First-principles data

CsAlMo2O8 (space group P-3m1) by DFT (PBEsol) => formation enthalpy -2.3 eV per atom
Sr₄O₂(SO₄)S (space group P2₁, monoclinic) by DFT (r2SCAN) => formation enthalpy -2.5 eV per atom
TlBSe3 (space group Cc) by DFT (r2SCAN) => formation enthalpy -0.3 eV per atom
Hf₂Ti₄CN₅ (space group P3m1, trigonal) by r2SCAN+rVV10 (remark: doubtful: it includes the strain energy of another functional's geometry) => formation enthalpy -1.9 eV per atom
RhCuTe₄ (space group P2/m, monoclinic) by rev-vdW-DF2 (remark: doubtful: it includes the strain energy of another functional's geometry) => formation enthalpy -0.2 eV per atom
ZrMo₃ (space group P4/mmm, tetragonal) by DFT (r2SCAN) => formation enthalpy 0.0 eV per atom
Y₂BiC₂ (space group I4/mmm, tetragonal) by DFT (r2SCAN) => formation enthalpy 0.2 eV per atom
Ca₇Tl₂PbN₂ (space group Cmmm, orthorhombic) by DFT (r2SCAN) => formation enthalpy -0.8 eV per atom
CsRhS₂ (space group R3̄m, rhombohedral) by RPA@r2SCAN (remark: doubtful: it includes the strain energy of another functional's geometry) => formation enthalpy -0.9 eV per atom
FrEuZnTe₃ (space group Cmcm, orthorhombic) by r2SCAN+rVV10 => formation enthalpy -1.2 eV per atom
LiUBr₆ (space group C2/c, monoclinic) by r2SCAN+rVV10 => formation enthalpy -1.5 eV per atom
In₇GaBi₄ (space group C2/m, monoclinic) by r2SCAN+rVV10 => formation enthalpy 0.1 eV per atom
Pt₂O₃ (space group Cm, monoclinic) by DFT (r2SCAN) => formation enthalpy -0.5 eV per atom
Li₂Ti₅Se₈ (space group Cm, monoclinic) by DFT (r2SCAN) => formation enthalpy -1.3 eV per atom
Zn₀.₈₇₅Cr₀.₁₂₅O (space group P6₃mc, hexagonal), random solid solution by DFT (r2SCAN) => formation enthalpy -1.6 eV per atom
SrPrCoO₄ (space group I4mm, tetragonal) by r2SCAN+U => formation enthalpy -2.7 eV per atom
Ir₃Cu₂ (space group R3̄m, rhombohedral) by BLYP (remark: doubtful: it includes the strain energy of another functional's geometry) => formation enthalpy 0.1 eV per atom
La₃PtAl₃Ge₂ (space group P6̄2m, hexagonal) by DFT (r2SCAN) => formation enthalpy -0.9 eV per atom
Zr3TaSe8 (space group R-3m) by hybrid DFT (HSE06) (remark: doubtful: it includes the strain energy of another functional's geometry) => formation enthalpy -1.3 eV per atom
BaCu₂Al (space group R3̄m, rhombohedral) by DFT (PBEsol) => formation enthalpy -0.2 eV per atom
FrPtO2 (space group Cmcm) by DFT (PBEsol) => formation enthalpy -0.9 eV per atom
tetragonal chalcocite (Cu₂S) by r2SCAN+rVV10 => formation enthalpy -0.2 eV per atom; vs lab value: Cu2S (phase not stated): formation enthalpy = -82.01 kJ/mol (298 K)
CsReCl₆ (space group R3̄m, rhombohedral) by DFT (r2SCAN) => formation enthalpy -1.2 eV per atom
Bi₂SbTe₃ (space group P3̄m1, trigonal) by r2SCAN+D4 => formation enthalpy -0.2 eV per atom
Fe₃Ga₂Ge₄ (space group Cmcm, orthorhombic), spin-paired calculation by DFT (r2SCAN) => formation enthalpy 0.2 eV per atom
Tl₅Mn₃Cl₁₂ (space group P6̄2m, hexagonal) by r2SCAN+U+rVV10 => formation enthalpy -1.3 eV per atom
CaSmAlO4 (space group I4mm) by hybrid DFT (HSE06) => formation enthalpy -3.3 eV per atom
ScAlCO (space group P6₃mc, hexagonal) by DFT (r2SCAN) => formation enthalpy -1.9 eV per atom
Ir₀.₇₄₆Rh₀.₂₅₄ (space group Fm3̄m, cubic), random solid solution by DFT (r2SCAN) => formation enthalpy 0.0 eV per atom
BaMgGe (space group Pnma, orthorhombic) by DFT (r2SCAN) => formation enthalpy -0.6 eV per atom
Sc₈C₅ (space group C2/m, monoclinic) by DFT (r2SCAN) => formation enthalpy -0.6 eV per atom
Cd2Hg2ZnTe5 (space group I-4m2) by DFT (PBEsol) => formation enthalpy -0.3 eV per atom